Calculations on ZrRhGa (P-6m2) with PBEsol+DMFT yield an electronic heat capacity coefficient γ of 5.166 mJ/(mol K²).

Calculations on hexagonal close-packed Ni with PBEsol+DMFT yield an electronic heat capacity coefficient γ of 27.06 mJ/(mol K²). Measurements on Ni (phase not stated) find a Sommerfeld coefficient of 7.3 mJ/(mol K²) (1 to 19 K).

With PBEsol+DMFT, we obtain for Co3Si (Fm-3m) an electronic heat capacity coefficient γ of 88.52 mJ/(mol K²).

With PBEsol+DMFT, we obtain for La2Pd2PAsO2 (P4mm) an electronic heat capacity coefficient γ of 6.080 mJ/(mol K²).

With PBEsol+DMFT, we obtain for Ti$_2$Br$_5$F (Amm2) an electronic heat capacity coefficient γ of 29.064 mJ/(mol K²).

Calculations on TiTaCo$_4$Ir$_2$ (Pmm2) with PBEsol+DMFT yield an electronic heat capacity coefficient γ of 29.352 mJ/(mol K²).

Calculations on CaNiSn (P4/nmm) with PBEsol+DMFT yield an electronic heat capacity coefficient γ of 6.465 mJ/(mol K²).

Calculations on Sc2TiIn3 (P4/mmm) with PBEsol+DMFT yield an electronic heat capacity coefficient γ of 21.774 mJ/(mol K²).